At the r²SCAN with HSE06 band edges level, O vacancy in SmOF in R-3m (remark: further charges may be stable) shows an emission FWHM at 300 K for hole capture in charge state +1 of 0.75 eV.